Calculations on Ba2PdIn2 (space group C2/m) with r²SCAN yield an enthalpy of formation of -0.6 eV/atom.